First-principles data

Formula	Symmetry	Case	Theory	Remark	Net moment [μB/atom]
Ca2CoSi2O7	P-421m	-	r2SCAN+U	-	0.00
tetragonal Ti$_{3}$Cr$_{2}$C$_{2}$N$_{3}$	I4mm	at 12 GPa	PBEsol+SOC	-	0.27
tetragonal AgCuHgGeTe$_{4}$	I$\bar{4}$	-	r2SCAN meta-GGA	-	0.00
VOF4	P21/m	-	r2SCAN+U+rVV10	-	0.00
tetragonal ScTiO	P4/nmm	-	r2SCAN meta-GGA	-	0.00
triclinic BaVF$_{6}$	P$\bar{1}$	-	r2SCAN+U	-	0.12
monoclinic VSn$_{2}$S$_{3}$Te$_{2}$Se	Cm	on the lattice of TaSn2S3Te2Se	MS0	-	0.13
RbK2(CO3)2	R-3m	-	r2SCAN meta-GGA	-	0.09
C14 Laves phase NbFe$_{2}$	-	-	r2SCAN meta-GGA	-	1.48
hexagonal YPdPb	P$\bar{6}$2m	-	BEEF-vdW	-	0.00
tetragonal MgTi$_{2}$O$_{4}$	I4$_{1}$/a	-	r2SCAN+U	-	0.00
tetragonal MnPd	P4/mmm	+2% biaxial strain in the (001) plane	PBEsol+SOC	not the ground state	2.20
orthorhombic Fe$_{3}$RuCo$_{2}$Ni$_{2}$	Fmm2	-	BEEF-vdW	-	1.34
monoclinic La$_{8}$Sc$_{2}$In	C2/m	-	r2SCAN meta-GGA	-	0.00
orthorhombic V$_{3}$MoMn$_{4}$	Pmmm	-	r2SCAN meta-GGA	-	0.24
rhombohedral Ca$_{5}$Fe$_{6}$O$_{14}$	R$\bar{3}$	-	r2SCAN meta-GGA	-	0.00